DFT results

| formula | symmetry | system | method | result |
|---|---|---|---|---|
| NaNbSe2 | P63/mmc | - | r²SCAN | in-plane electron effective mass m*ab 0.80 mₑ; effective electron mass in the c direction 0.43 mₑ |
| Nd4O4Se3 | Amm2 | for T = 300 K | r²SCAN | κL 5.0 W/(m K); phonon thermal conductivity of the isotopically pure crystal 5.1 W/(m K); lattice thermal conductivity κL for 100 nm grains 3.6 W/(m K); lattice heat diffusivity 2.8 mm²/s; volumetric heat capacity at constant volume 1.82 MJ/(m³ K); anharmonic linewidth/frequency (heat-capacity-weighted, %) 1.4 |
| ZrSiSe (zirconium silicon selenide) | P4/nmm | - | HSE06 + SOC | thermopower of the undoped material at 900 K assuming DOS-proportional scattering 21 μV K⁻¹ |
| anti-K2NiF4-type Sr4P2O | - | holes | HSE06 + SOC | 300 K Seebeck coefficient when doped to 1e+18 carriers per cubic centimeter 605 μV K⁻¹; 300 K Seebeck coefficient when doped to 1e+19 carriers per cubic centimeter 408 μV K⁻¹; 300 K Seebeck coefficient when doped to 1e+20 carriers per cubic centimeter 220 μV K⁻¹; 300 K Seebeck coefficient when doped to 1e+21 carriers per cubic centimeter 71 μV K⁻¹ |